* C12H15NO2 (P2_1): r2SCAN+rVV10 CBM effective mass 4.40 mₑ